Q: What does r2SCAN give for Zr3GeO (space group Cmcm)?
A: The wavenumber of the lowest optical phonon at the Γ point is 109 cm^-1 and the maximum zone-center phonon frequency without the nonanalytic correction is 438 cm^-1.

Task: estimate the r2SCAN result for LiLa2HfS5 (space group No. 36).
Answer: DOS at the Fermi level (SOC included) 0.19 per eV per atom and cohesive energy Ec including the spin-orbit interaction 5.45 eV/atom

Task: estimate the r2SCAN result for Gd(IO3)3 (space group No. 14).
Answer: stiffness coefficient c46 0.0 GPa

Q: What does r2SCAN+rVV10 give for Ga2BiAs (space group No. 115)?
A: The stiffness coefficient c11 is 108 GPa, the stiffness coefficient c12 is 20.8 GPa, the stiffness coefficient c13 is 40.6 GPa, the stiffness coefficient c33 is 89.5 GPa, the stiffness coefficient c44 is 40.0 GPa and the stiffness coefficient c66 is 22.9 GPa.

Task: estimate the r2SCAN+rVV10 and r2SCAN result for HfP2S6 (space group Fdd2).
Answer: electron Fröhlich parameter αe 2.01, electron polaron binding energy Ep 72 meV, valence-band Fröhlich constant 2.10, hole polaron stabilization energy 75 meV and effective longitudinal optical phonon frequency 35 meV

Q: What does r2SCAN+U give for the (211) surface of Ba5Y8Mn4O21 (space group I4/m) (remark: may be polar)?
A: The surface energy σ is 1.18 J m-2.

Q: What does r2SCAN+rVV10 give for Ag2SnTe3 (space group Cmc21)?
A: The ratio of bulk modulus to shear modulus is 3.58, the speed of longitudinal sound waves is 3.14 km/s, the sound velocity vT (shear mode) is 1.41 km/s, the Debye-averaged speed of sound is 1.59 km/s, the characteristic Debye temperature Θ is 148 K and the minimum phonon thermal conductivity is 0.32 W/mK.

Task: estimate the r2SCAN result for Mg3ZrNi4 (space group No. 123).
Answer: NN Mg–Ni separation 2.64 Å and NN Zr–Ni separation 2.67 Å